Simulation summary

Sc6P5S (C2/m) by r²SCAN → absorption of a small sphere in water (400 to 700 nm) 12 μm²/μm³, absorption of a small sphere in water (700 to 1350 nm) 4.8 μm²/μm³
EuCl₂·2H₂O (C2/c) by HSE → calculated band gap 3.49 eV
In₂GeTe (I4̄2d) by HSE06 with spin–orbit coupling → undoped conductivity over relaxation time (a, 300 K) 0.00067 ×10¹⁸ per Ω m s, undoped conductivity over relaxation time (a, 600 K) 0.070 ×10¹⁸ per Ω m s, undoped conductivity over relaxation time (a, 900 K) 0.40 ×10¹⁸ per Ω m s, undoped conductivity over relaxation time (c, 300 K) 0.00057 ×10¹⁸ per Ω m s, undoped conductivity over relaxation time (c, 600 K) 0.061 ×10¹⁸ per Ω m s, undoped conductivity over relaxation time (c, 900 K) 0.35 ×10¹⁸ per Ω m s
silver copper aluminum telluride AgCuAl₂Te₄ (I4̄), (110) surface plane, Te termination above CuAlTe, from the bulk band edges by r2SCAN+rVV10 → surface electron affinity 3.58 eV
L12 TmTl₃ by r²SCAN → states at the Fermi level 0.47 per eV per atom
V4O7F5 (P1) by r2SCAN+U shifted to the HSE06 gap → calculated onset above band gap 0.05 eV, onset of direct absorption at 10 per μm 3.66 eV, direct absorption at 589 nm 0.00 per μm, efficiency of an ideal solar cell 0.5 μm thick by direct absorption 10.4 %
Hg2TeF5 (Fmm2) by r2SCAN+rVV10 → density 7.89 g/cm³, energy above competing phases 0 meV/atom, cohesive energy 2.80 eV/atom, states at Fermi level 0.05 per eV per atom
Sc₃NiAu₂Zn₃ intermetallic (P6̄2m) by r²SCAN → calculated band gap with spin-orbit coupling 0.00 eV
La₂NiGa₇ intermetallic (P4mm) by r²SCAN → states at the Fermi level 0.22 per eV per atom
Ti₂Ta₂Nb₅ intermetallic (P1̄) by r²SCAN → elastic constant (C45) 4.9 GPa, elastic constant (C46) -5.2 GPa, elastic constant (C56) 0.9 GPa
C₁₀H₁₄Cu₂I₂N₄Se₂ (P2₁/c) by r2SCAN+rVV10 → electrons per atom (filled shells, H 1s) 0.6, band centre from the valence band top (filled shells, H 1s) -7.23 eV, electrons per atom (filled shells, Se 4p) 4.4, band centre from the valence band top (filled shells, Se 4p) -3.10 eV, electrons per atom (filled shells, I 5p) 5.6, band centre from the valence band top (filled shells, I 5p) -2.51 eV
La₃IrIn intermetallic (P2₁/m) by r²SCAN → formation energy -0.66 eV per atom